Calculated properties

Ta$_2$NbN$_3$ (space group Amm2) was studied in PBEsol+DMFT, where its electronic heat capacity coefficient γ equals 0.468 mJ/(mol K²).

HoNi2Ge2 (space group No. 139) was studied in PBEsol+DMFT (remark: not the ground state), where its electronic heat capacity coefficient γ equals 8.930 mJ/(mol K²).

Within PBEsol+DMFT, Ca$_3$PdGa$_3$Sn$_2$ (space group P-62m) is found to have an electronic heat capacity coefficient γ of 7.281 mJ/(mol K²).

Within PBEsol+DMFT, a sheet of VTe3 (space group P21/m) (2 layers) is found to have an electronic heat capacity coefficient γ of 20.812 mJ/(mol K²).

Within PBEsol+DMFT, Pd$_4$Ag$_3$ (space group I4/mmm) is found to have an electronic heat capacity coefficient γ of 8.281 mJ/(mol K²).

Within PBEsol+DMFT, FeIr2 (space group P21/m) is found to have an electronic heat capacity coefficient γ of 16.122 mJ/(mol K²).

Within PBEsol+DMFT, a (001) slab of LaPd$_4$Sn$_6$ (~10 Å thick, indexed on the ordered crystal's axes, outermost Sn replaced by Ge) is found to have an electronic heat capacity coefficient γ of 11.78 mJ/(mol K²).

La$_4$RuIr (space group Cmmm) was studied in PBEsol+DMFT, where its electronic heat capacity coefficient γ equals 8.976 mJ/(mol K²).

Within PBEsol+DMFT, NbSiSb (space group P4/nmm) is found to have an electronic heat capacity coefficient γ of 1.359 mJ/(mol K²).

Ni$_4$AuIn$_3$ (space group P4/mmm) was studied in PBEsol+DMFT, where its electronic heat capacity coefficient γ equals 12.112 mJ/(mol K²).

Within PBEsol+DMFT, PtFeP2 (space group P21/m) (on the lattice of RuFeP2) is found to have an electronic heat capacity coefficient γ of 6.620 mJ/(mol K²).

Within PBEsol+DMFT, FeCoSi (space group Pnma) is found to have an electronic heat capacity coefficient γ of 38.73 mJ/(mol K²).

Within PBEsol+DMFT, Hf$_4$PdZn (space group Cmmm) is found to have an electronic heat capacity coefficient γ of 4.776 mJ/(mol K²).

Fe$_2$CoAlC (space group P4/mmm) was studied in PBEsol+DMFT, where its electronic heat capacity coefficient γ equals 29.540 mJ/(mol K²).

Within PBEsol+DMFT, Zn2GeVAs4 (space group I-42m) (on the lattice of Zn2GeSiAs4) is found to have an electronic heat capacity coefficient γ of 22.504 mJ/(mol K²).

NbCrB$_3$ (space group Amm2) (superlattice with a 1 + 1 repeat) was studied in PBEsol+DMFT, where its electronic heat capacity coefficient γ equals 11.725 mJ/(mol K²).

Nb$_2$CoNi$_3$ (space group P6$_3$/mmc) was studied in PBEsol+DMFT, where its electronic heat capacity coefficient γ equals 27.996 mJ/(mol K²).

Within PBEsol+DMFT, GeNb$_2$GaSb$_2$ (space group P-4m2) is found to have an electronic heat capacity coefficient γ of 5.178 mJ/(mol K²).

Within PBEsol+DMFT, Cr2P (space group Fm-3m) is found to have an electronic heat capacity coefficient γ of 47.70 mJ/(mol K²).

Within PBEsol+DMFT, bcc V (uniaxial strain ∥ [111]: +0.75%) is found to have an electronic heat capacity coefficient γ of 5.576 mJ/(mol K²). Experiment gives unstrained V (bcc, Im-3m) a Sommerfeld coefficient of 9.8 mJ/(mol K²).

Within PBEsol+DMFT, anti-CdI2-type Ti$_2$O (space group P-3m1) is found to have an electronic heat capacity coefficient γ of 3.036 mJ/(mol K²).

TaNi$_2$B$_4$ (space group Immm) (under 1.5 GPa) was studied in PBEsol+DMFT, where its electronic heat capacity coefficient γ equals 6.811 mJ/(mol K²).

A sheet of TaNi2S3 (space group P21/m) (1 layer) was studied in PBEsol+DMFT, where its electronic heat capacity coefficient γ equals 15.150 mJ/(mol K²).

Within PBEsol+DMFT, ZnV$_2$Se$_4$ (space group C2/m) (biaxially strained by +1.5% in the (001) plane, cell otherwise fixed) is found to have an electronic heat capacity coefficient γ of 29.582 mJ/(mol K²).

Within PBEsol+DMFT, a RuCoNi$_2$(11-20) slab (space group P-6m2) (film 3.8 angstroms in thickness) is found to have an electronic heat capacity coefficient γ of 125.40 mJ/(mol K²).

Nb$_2$VW (space group Fm-3m) was studied in PBEsol+DMFT, where its electronic heat capacity coefficient γ equals 15.100 mJ/(mol K²).

Within PBEsol+DMFT, MgZr$_3$Ru$_4$ (space group C2/m) is found to have an electronic heat capacity coefficient γ of 9.640 mJ/(mol K²).

The (0001) surface of Pd3In (space group P63/mmc) (15.9 Å film) was studied in PBEsol+DMFT, where its electronic heat capacity coefficient γ equals 3.744 mJ/(mol K²).

Within PBEsol+DMFT, TaNi5 (space group F-43m) is found to have an electronic heat capacity coefficient γ of 15.240 mJ/(mol K²).

CsCl-type RhAl ((111) in-plane biaxial strain of +2%) was studied in PBEsol+DMFT, where its electronic heat capacity coefficient γ equals 1.254 mJ/(mol K²).

Co$_3$NiCu$_2$ (space group P4mm) ((001) in-plane biaxial strain of +0.5%) was studied in PBEsol+DMFT, where its electronic heat capacity coefficient γ equals 67.08 mJ/(mol K²).

Within PBEsol+DMFT, HfPt$_2$Ni (space group I4/mmm) is found to have an electronic heat capacity coefficient γ of 6.232 mJ/(mol K²).